First-principles data

Calculations on Zr2Ru3Al (P4/mmm, no. 123) with r²SCAN yield an elastic stiffness constant C11 of 367 GPa, an elastic stiffness constant C12 of 111 GPa, an elastic stiffness constant C13 of 115 GPa, an elastic stiffness constant C33 of 385 GPa, an elastic stiffness constant C44 of 68.0 GPa and an elastic stiffness constant C66 of 86.1 GPa.

Calculations on Sc4Ir2ZnGa (R-3m, no. 166) with r²SCAN yield an elastic stiffness constant C11 of 208 GPa, an elastic stiffness constant C12 of 94.7 GPa, an elastic stiffness constant C13 of 84.9 GPa, an elastic stiffness constant C33 of 215 GPa, an elastic stiffness constant C44 of 47.4 GPa and an elastic stiffness constant C14 of -13.5 GPa.

With r²SCAN, we obtain for antiperovskite Yb3SnO an elastic stiffness constant C11 of 138 GPa, an elastic stiffness constant C12 of 35.8 GPa and an elastic stiffness constant C44 of 53.5 GPa.

Calculations on (O2)RhF6 (P-1, no. 2) with r2SCAN+rVV10 yield an elastic stiffness constant C34 of -3.7 GPa, an elastic stiffness constant C35 of -4.0 GPa and an elastic stiffness constant C36 of 1.2 GPa.

With r2SCAN+rVV10, we obtain for SrTeO3·H2O (P21/c, no. 14) an elastic stiffness constant C11 of 53.3 GPa, an elastic stiffness constant C12 of 22.1 GPa, an elastic stiffness constant C13 of 34.9 GPa, an elastic stiffness constant C22 of 94.6 GPa, an elastic stiffness constant C23 of 24.6 GPa and an elastic stiffness constant C33 of 86.1 GPa.

Calculations on Ca2Mg2Cu (Ibam, no. 72) with r²SCAN (remark: elastically unstable) yield an elastic stiffness constant C44 of 20.7 GPa, an elastic stiffness constant C55 of -4.1 GPa and an elastic stiffness constant C66 of 11.8 GPa.

Calculations on NaCa2Si3O8(OH) (P-1) with r²SCAN yield an elastic stiffness constant C24 of -1.4 GPa, an elastic stiffness constant C25 of -4.3 GPa, an elastic stiffness constant C26 of 0.4 GPa, an elastic stiffness constant C34 of -1.2 GPa, an elastic stiffness constant C35 of -2.8 GPa and an elastic stiffness constant C36 of -0.4 GPa.

Calculations on YSc2In (P4/mmm, no. 123) with r²SCAN yield an elastic stiffness constant C11 of 103 GPa, an elastic stiffness constant C12 of 44.8 GPa, an elastic stiffness constant C13 of 33.1 GPa, an elastic stiffness constant C33 of 90.2 GPa, an elastic stiffness constant C44 of 35.2 GPa and an elastic stiffness constant C66 of 54.4 GPa.